Computed values

r2SCAN+U run on Ru₂CuO₆ (space group C2) finished: density of states at the Fermi energy = 0.16 per eV per atom
r2SCAN+rVV10 run on KTe₂F₉ (space group P1̄) finished: B_0 = 25 GPa